{"formula": "Al4Mg2Sr3", "sg": "C2/m, #12", "xc": "SevenNet-0 (machine-learned potential)", "volume of the conventional unit cell (Z = 2) [Å³]": 518.0}
{"formula": "Ag3O", "sg": "P-3m1", "xc": "DFT (r2SCAN)", "volume of the conventional unit cell (4 atoms) [Å³]": 59.72, "volume per atom [Å³]": 14.93}
{"formula": "Sn2TiZr5", "sg": "I4/mmm, #139", "xc": "DFT (PBEsol)", "volume of the conventional unit cell [Å³]": 332.8, "number of formula units Z": 2, "volume per atom [Å³]": 20.80}
{"formula": "AlCo3Hf3In2Ir3", "sg": "Imm2, #44", "xc": "hybrid DFT (HSE06)", "volume of the conventional unit cell [Å³]": 383.8, "number of atoms in the cell": 24}
{"formula": "O7SiTiY2", "sg": "Pm, #6", "xc": "DFT (r2SCAN)", "volume of the conventional unit cell [Å³]": 296.6, "number of formula units Z": 2}
{"formula": "wurtzite AlAs", "sg": "P63mc, #186", "xc": "DFT (PBEsol)", "volume of the conventional unit cell [Å³]": 91.58, "number of formula units Z": 2}
{"formula": "CaS4Sb2", "sg": "R-3m, #166", "xc": "rev-vdW-DF2", "volume of the conventional unit cell (hexagonal axes) [Å³]": 508.1, "number of atoms in the cell": 21, "volume per atom [Å³]": 24.20}
{"formula": "As2F7K", "sg": "P21/c, #14", "xc": "r²SCAN+rVV10", "volume of the conventional unit cell (40 atoms) [Å³]": 615.2}